formula, symmetry, case, functional, remark, result
Tl₂Cu₂SeS₃, No. 5, -, r2SCAN, -, 6s-projected electron count per Tl site in the occupied bands 1.3; DOS-weighted average of E − E_F over occupied Tl 6s states -6.84 eV; 6p-projected electron count per Tl site in the occupied bands 1.4; 3d-projected electron count per Cu site in the occupied bands 9.7; DOS-weighted average of E − E_F over occupied Cu 3d states -2.18 eV; 4p-projected electron count per Se site in the occupied bands 4.6
LaIrGa₂, No. 63, -, BEEF-vdW, -, average volume per atom 21.4 Å^3/atom
V₆MoMn (100) surface, No. 123, "top layer V₃Mo, then V₃Mn and, on the other side, top layer V₃Mn, then V₃Mo", r2SCAN, -, mean surface energy γ 2.49 J/m^2; mean tensile surface stress τ (in-plane average) 0.7 N/m
SrCaPt₆In₄, No. 191, -, SCAN, doubtful: it includes the strain energy of another functional's geometry, formation energy per atom -0.76 eV/atom
Ti₂PdAl₃, No. 166, in the unit cell of Zr₂PdAl₃, HSE06, -, net magnetization 0.47 μ_B/atom
K₄W₂O₆S₂·3H₂O, No. 15, -, r2SCAN, -, shear elastic modulus 8.9 GPa; E 23.7 GPa; transverse contraction ratio 0.33; crystallographic density D_x 3.24 g/cm³; bulk modulus under hydrostatic loading 23.1 GPa; universal elastic anisotropy index 0.47
CaAlH₅, No. 14, -, r2SCAN, -, highest polar longitudinal optical phonon frequency 1804 cm^-1
FeRuP4, P2/m, -, r2SCAN, -, elastic stiffness C11 424 GPa; elastic stiffness C12 124 GPa; elastic stiffness C13 98.5 GPa; elastic stiffness C22 323 GPa; elastic stiffness C23 37.6 GPa; elastic stiffness C33 489 GPa
Au₄ZnGa₂, No. 166, -, r2SCAN, -, imaginary dielectric function ε_2 (interband only) at 3 eV 7.7; imaginary dielectric function ε_2 (interband only) at 5 eV 3.9
WN, Pm-3m, -, r2SCAN, -, mean net atomic charge of W from Bader analysis 1.51 e; mean net atomic charge of N from Bader analysis -1.51 e
CaRh₂Zn₉, No. 141, -, r2SCAN, -, free-carrier plasma frequency 3.67 eV; square root of the mean-square Fermi velocity 4.37 ×10⁵ m/s; λ × ρ_0 17.8 ×10⁻¹⁶ Ω m²; minimum plasma energy ħω_p 3.56 eV; maximum plasma frequency 3.89 eV; resistivity–mean free path product along the best axis 16.6 ×10⁻¹⁶ Ω m²
gray Se, -, -, r2SCAN+rVV10 and r2SCAN, signs depend on the cell's orientation, piezoelectric stress constant (e11) -0.51 C/m²; piezoelectric stress constant (e14) -0.06 C/m²